Calculated properties

According to PBEsol+DMFT, titanium tantalum nitride (Ti3Ta2N4) [C2/m] (at p = 4 GPa) has an electronic heat capacity coefficient γ of 8.550 mJ/(mol K²).

At the r²SCAN+rVV10 level, Nb5S8 [P312] shows an energy above hull of 12 meV/atom, a cohesive energy of 5.83 eV/atom, a states at Fermi level of 0.28 per eV per atom, an unenhanced Sommerfeld coefficient of 8.5 mJ/(mol K²) and a density of 4.98 g/cm³.

At the PBEsol+DMFT level, zirconium nickel silicide (ZrNi2Si2) [Fmmm] shows an electronic heat capacity coefficient γ of 6.255 mJ/(mol K²).

According to r²SCAN+rVV10, Nd2Sm2NICl4 [C2/m] (remark: 4f levels left out) has an energy above hull of 24 meV/atom, a states at Fermi level of 0.06 per eV per atom, an unenhanced Sommerfeld coefficient of 1.5 mJ/(mol K²), a density of 5.51 g/cm³ and a formation energy with spin-orbit coupling of -2.090 eV/atom.

According to PBEsol+DMFT, VIrGa [P-62m] has an electronic heat capacity coefficient γ of 5.121 mJ/(mol K²).

At the r2SCAN meta-GGA level, ordered Ba0.5Sr0.5Zn2 [Imm2] shows an energy above hull of 25 meV/atom, a cohesive energy of 1.83 eV/atom, a states at Fermi level of 0.52 per eV per atom, an unenhanced Sommerfeld coefficient of 3.66 mJ/(mol K²) and a density of 5.46 g/cm³.

At the r2SCAN meta-GGA level, ordered Hf2Se0.5S0.5 [P-6m2] shows an energy above hull of 5 meV/atom, a cohesive energy of 6.20 eV/atom, a states at Fermi level of 0.39 per eV per atom, an unenhanced Sommerfeld coefficient of 2.73 mJ/(mol K²), a density of 11.35 g/cm³ and a formation energy with spin-orbit coupling of -1.045 eV/atom.

At the PBEsol+DMFT level, the Ta-Ir-Co compound Ta2Ir5Co [Amm2] shows an electronic heat capacity coefficient γ of 9.248 mJ/(mol K²).

According to r2SCAN meta-GGA, Y2InN [R-3m] has an energy above hull of 97 meV/atom, a cohesive energy of 5.06 eV/atom, a states at Fermi level of 0.51 per eV per atom, an unenhanced Sommerfeld coefficient of 4.84 mJ/(mol K²) and a density of 6.02 g/cm³.

At the PBEsol+DMFT level, magnesium nickel arsenide (MgNi2As2) [Fmmm] shows an electronic heat capacity coefficient γ of 5.710 mJ/(mol K²).

According to PBEsol+DMFT, the Ni-Co-Pt compound Ni2Co8Pt [C2/m] has an electronic heat capacity coefficient γ of 219.4 mJ/(mol K²).

According to PBEsol+DMFT, HfCuIr2Co2Al2 [P-4m2] has an electronic heat capacity coefficient γ of 9.088 mJ/(mol K²).